{"compound": "Co3Pd2Fe3", "space_group": "P3m1", "method": "MACE-MPA-0 (machine-learned potential)", "unit cell volume (8 atoms) [Å³]": 101.9, "volume per atom [Å³]": 12.74}
{"compound": "BaLuIn2", "space_group": "P4/mmm", "method": "r²SCAN", "unit cell volume [Å³]": 123.3, "number of atoms in the cell": 4}
{"compound": "HfNbO4", "space_group": "I4_1md", "method": "PET-OMat-S (machine-learned potential)", "unit cell volume [Å³]": 301.6, "number of formula units Z": 4}
{"compound": "Tb5Co2C6", "space_group": "R-3m", "method": "GGA-PBE", "unit cell volume (hexagonal axes) [Å³]": 626.3, "number of formula units Z": 3}
{"compound": "ZnHgSi2P4", "space_group": "I-4", "method": "PET-OMat-S (machine-learned potential)", "unit cell volume [Å³]": 327.7, "number of formula units Z": 2}
{"compound": "orthorhombic BiSbSe3", "space_group": "Pnma", "method": "r2SCAN+D4", "unit cell volume [Å³]": 566.0, "number of atoms in the cell": 20}
{"compound": "Cr3Si", "space_group": "Pm-3n", "method": "GGA-PBEsol", "unit cell volume [Å³]": 89.02, "number of formula units Z": 2}
{"compound": "NaMn2Cl5", "space_group": "Cmcm", "method": "r2SCAN+U+rVV10", "unit cell volume (Z = 4) [Å³]": 903.4}
{"compound": "K2NiO2", "space_group": "I4/mmm", "method": "r²SCAN", "unit cell volume [Å³]": 196.6, "number of formula units Z": 2}
{"compound": "Ti4Si3Ge", "space_group": "P2/m", "method": "PET-OMAD-S (machine-learned potential)", "unit cell volume (8 atoms) [Å³]": 115.7}
{"compound": "zinc-blende CuCl", "space_group": "F-43m", "method": "GGA-PBEsol", "unit cell volume [Å³]": 148.6, "number of formula units Z": 4}
{"compound": "La2Pt2Bi", "space_group": "P4/mbm", "method": "r²SCAN", "unit cell volume [Å³]": 255.2, "number of atoms in the cell": 10}
{"compound": "In3Ga27Sn2O48", "space_group": "P1", "method": "r2SCANh", "unit cell volume [Å³]": 880.0, "number of atoms in the cell": 80}
{"compound": "Nb7Pt", "space_group": "I4/mmm", "method": "MACE-MPA-0 (machine-learned potential)", "unit cell volume (Z = 2) [Å³]": 284.1}
{"compound": "SnSb2Te4", "space_group": "P2/m", "method": "r2SCAN+rVV10", "unit cell volume [Å³]": 233.7, "number of atoms in the cell": 7}
{"compound": "beta-NiAs2", "method": "GGA-PBEsol", "unit cell volume [Å³]": 95.94, "number of atoms in the cell": 6, "volume per atom [Å³]": 15.99}
{"compound": "CuMgI3", "space_group": "P-3m1", "method": "r2SCAN+rVV10", "unit cell volume [Å³]": 310.0, "number of formula units Z": 2, "volume per atom [Å³]": 31.00}
{"compound": "MgY2F8", "space_group": "C2/m", "method": "r²SCAN", "unit cell volume [Å³]": 283.9, "number of atoms in the cell": 22, "volume per atom [Å³]": 12.91}
{"compound": "VO2(R)", "method": "PET-OMat-S (machine-learned potential)", "unit cell volume (Z = 2) [Å³]": 61.83, "volume per atom [Å³]": 10.30}
{"compound": "ScYAl2O6", "space_group": "I-42m", "method": "LDA", "unit cell volume (Z = 2) [Å³]": 188.1}
{"compound": "PbAg2GeS3Se", "space_group": "P21", "method": "r²SCAN", "unit cell volume (16 atoms) [Å³]": 380.5, "volume per atom [Å³]": 23.78}
{"compound": "Ru3Mo3Al2", "space_group": "R32", "method": "r²SCAN", "unit cell volume (hexagonal axes) [Å³]": 348.2, "number of formula units Z": 3}
{"compound": "MnSbO2(OH)", "space_group": "Cc", "method": "r2SCAN+U", "unit cell volume (24 atoms) [Å³]": 310.1}
{"compound": "NiRhAl2", "space_group": "P4/mmm", "method": "GGA-PBEsol", "unit cell volume (4 atoms) [Å³]": 50.28}
{"compound": "LaIr2Zn2", "space_group": "I4/mmm", "method": "SevenNet-l3i5 (machine-learned potential)", "unit cell volume [Å³]": 190.9, "number of formula units Z": 2}
{"compound": "CaCO3", "space_group": "R3m", "method": "r²SCAN", "unit cell volume (hexagonal axes, 15 atoms) [Å³]": 169.9}
{"compound": "SrAu2GaAl", "space_group": "I-4m2", "method": "r²SCAN", "unit cell volume (Z = 2) [Å³]": 215.7}
{"compound": "Ba2CaBi2", "space_group": "Cmc2_1", "method": "r2SCAN+rVV10", "unit cell volume (20 atoms) [Å³]": 867.0}
{"compound": "BaPbScTiO6", "space_group": "F-43m", "method": "PBEsol+U", "remark": "doubtful", "unit cell volume [Å³]": 528.4, "number of formula units Z": 4}
{"compound": "Sc3Cr2O3Cl9", "space_group": "P-3", "method": "r2SCAN+rVV10", "unit cell volume [Å³]": 651.4, "number of atoms in the cell": 34}
{"compound": "TiGePo", "space_group": "P4/nmm", "method": "r²SCAN", "unit cell volume (Z = 2) [Å³]": 139.9}
{"compound": "Sc2AlN3", "space_group": "Pmmm", "method": "LDA", "unit cell volume (Z = 2) [Å³]": 120.4, "volume per atom [Å³]": 10.03}